Simulation summary

Task: estimate the PBEsol+D3(BJ) result for ordered Mg0.25Zn0.75S (space group Pm, monoclinic).
Answer: conventional cell volume (8 atoms) 159.2 Å³

Q: What does DFT (PBE) give for AlInScN3 (space group P3m1, trigonal)?
A: The unit cell volume (6 atoms) is 66.36 Å³.

Task: estimate the HSE12s result for Cu3Pt2Co (space group Pmmm, orthorhombic).
Answer: cell volume V (6 atoms) 80.88 Å³

Task: estimate the PET-MAD-S 1.6 (machine-learned potential) result for orthorhombic Ag2Se.
Answer: unit cell volume (12 atoms) 240.8 Å³ and volume per atom 20.07 Å³

Task: estimate the r2SCAN+rVV10 result for ZnMnNiSr (space group R3m, rhombohedral).
Answer: cell volume V (hexagonal axes) 254.7 Å³ and number of formula units Z 3

Q: What does DFT (r2SCAN) give for Cu2ZnSiSe4 (space group I-42m)?
A: The volume of the conventional unit cell (Z = 2) is 337.9 Å³.

Task: estimate the DFT (r2SCAN) result for marcasite FeTe2.
Answer: conventional cell volume (6 atoms) 126.8 Å³

Q: What does DFT (PBE) give for NiCoIrSi6 (space group I4mm, tetragonal)?
A: The unit cell volume (Z = 2) is 251.6 Å³.

Q: What does r2SCAN+rVV10 give for ScTlFr2Cl6 (space group Fm-3m, cubic)?
A: The cell volume V is 1326 Å³ and the number of formula units Z is 4.

Q: What does DFT (r2SCAN) give for AuFeSc4 (space group C2/c, monoclinic)?
A: The volume of the unit cell is 493.7 Å³ and the number of formula units Z is 4.

Task: estimate the DFT (PBEsol) result for ordered Sc0.5Ga0.5N (space group P4/nmm, tetragonal).
Answer: conventional cell volume (8 atoms) 82.92 Å³

Q: What does rigid-ion Morse (force field) give for Ruddlesden-Popper Ba2ZrO4 (space group I4/mmm)?
A: The conventional cell volume is 238.5 Å³ and the number of formula units Z is 2.

Task: estimate the MS2 result for NbZr (space group Pm-3m, cubic).
Answer: cell volume V 39.84 Å³, number of atoms in the cell 2 and volume per atom 19.92 Å³

Task: estimate the DFT (PBEsol) result for Lu3MgO (space group Pm-3m, cubic).
Answer: unit cell volume (Z = 1) 100.7 Å³

Task: estimate the GFN1-xTB (tight binding) result for B2NAs (space group Pmm2) (remark: doubtful: it relaxed to a cell whose proportions differ from the given one's by over 8%).
Answer: conventional cell volume (Z = 2) 93.17 Å³

Task: estimate the DFT (PBEsol) result for TiSi2O6 (space group C2, monoclinic).
Answer: volume of the conventional unit cell 265.5 Å³ and number of formula units Z 2

Task: estimate the DFT (LDA) result for Bi2Te3 (space group R-3m, rhombohedral).
Answer: unit cell volume (hexagonal axes, 15 atoms) 492.1 Å³

Q: What does DFT (r2SCAN) give for AlNb2C MAX phase?
A: The unit cell volume is 116.4 Å³ and the number of formula units Z is 2.

Task: estimate the DFT (PBE) result for GeSb2SeTe3 (space group Imm2, orthorhombic).
Answer: volume of the conventional unit cell (14 atoms) 456.2 Å³

Q: What does DFT (r2SCAN) give for In6Co2Mn3Rb (space group P6/mmm, hexagonal)?
A: The cell volume is 253.8 Å³ and the number of atoms in the cell is 12.

Task: estimate the DFT (PBE) result for VCrGa2O6 (space group R3, rhombohedral).
Answer: unit-cell volume (hexagonal axes) 303.9 Å³, number of atoms in the cell 30 and volume per atom 10.13 Å³

Q: What does PET-MAD-S 1.6 (machine-learned potential) give for ordered PbGe0.25Sn0.75 (space group Amm2, orthorhombic)?
A: The conventional cell volume (16 atoms) is 587.2 Å³.

Task: estimate the DFT (r2SCAN) result for FeReMoB2 (space group Cmmm, orthorhombic).
Answer: unit cell volume (Z = 4) 206.8 Å³

Task: estimate the DFT (r2SCAN) result for ReW4Si10 (space group I4/mmm, tetragonal).
Answer: unit-cell volume 400.2 Å³ and number of formula units Z 2

Task: estimate the MACE-MPA-0 (machine-learned potential) result for SnSc2ZnN4 (space group I-4, tetragonal).
Answer: unit cell volume (16 atoms) 229.1 Å³ and volume per atom 14.32 Å³

Q: What does DFT (r2SCAN) give for Pt5InP (space group P4/mmm)?
A: The unit cell volume is 110.3 Å³, the number of formula units Z is 1 and the volume per atom is 15.76 Å³.

Task: estimate the r2SCAN+rVV10 result for CsHgCl3 (space group I4/mmm).
Answer: unit cell volume (Z = 4) 601.4 Å³

Q: What does rVV10 give for PdBr3 (space group C2/m)?
A: The volume of the conventional unit cell is 434.4 Å³ and the number of atoms in the cell is 16.

Q: What does DFT (r2SCAN) give for IrRh3Y4 (space group P4/mmm, tetragonal)?
A: The volume of the unit cell (Z = 1) is 159.5 Å³ and the volume per atom is 19.94 Å³.

Q: What does DFT (r2SCAN) give for Zn3CaS4 (space group Amm2, orthorhombic)?
A: The unit cell volume (Z = 2) is 354.9 Å³.

Q: What does DFT (PBEsol) give for V2Ti2Si2C (space group Cm, monoclinic)?
A: The unit cell volume (14 atoms) is 182.7 Å³.

Task: estimate the DFT (r2SCAN) result for NbNi2 (space group P6/mmm).
Answer: unit cell volume 38.52 Å³, number of formula units Z 1 and volume per atom 12.84 Å³